DFT results

## Sr3WCr2MnCu2 (Cmcm)
r2SCAN results
magnetic moment per formula unit: 0.00 μB

## VTl2F4 (I4/mmm)
HSE06 results
remark: other calculations of this phase find no net moment
total spin moment: 3.00 μB per formula unit

## AgScS2 (Fd-3m, #227)
r2SCAN+rVV10 results
net magnetic moment: 0.00 μB per formula unit

## ZrGa4 (Cmmm, #65)
PBE results
total spin moment: 0.00 μB/formula unit

## Ba2Nb2O7 (C2/m, #12)
r2SCAN results
net moment per formula unit: 0.00 μB

## CrZrAs2 (P-3m1, #164)
optPBE-vdW results
total spin moment per formula unit: 0.00 μB

## La2InBr (R-3m, #166)
r2SCAN+rVV10 results
magnetic moment: 0.00 μB/formula unit

## Ti2MnFeRu4 (I4/mmm, #139)
PBEsol results
remark: another spin order may be lower
net moment per formula unit: 6.66 μB

## low-temperature GeS2 (Fdd2, #43)
HSE06+D3 results
total magnetic moment: 0.00 μB/formula unit

## Pb4FeRuTa2O12 (I4/mmm, #139)
PBEsol results
remark: another spin order may be lower
net magnetic moment: 6.0 μB/formula unit

## Ba3PdAs2 (Pnma, #62)
r2SCAN+rVV10 results
total magnetic moment: 0.00 μB per formula unit

## WIrTiAl (F-43m)
vdW-DF-C09 results
total magnetic moment: 0.00 μB per formula unit

## Ag2MnSn2F14 (C2/m)
r2SCAN results
remark: another spin order may be lower
total spin moment: 4.73 μB per formula unit

## K2GaVO4 (Pbca, #61)
r2SCAN+U results
remark: the magnetic order is undecided
magnetic moment: 2.0 μB per formula unit

## Rh2CoCu2Al5 (Amm2, #38)
EV93 results
magnetic moment: 0.48 μB per formula unit

## Zr5Ti4 (P6/mmm)
r2SCAN results
total magnetic moment per formula unit: 0.00 μB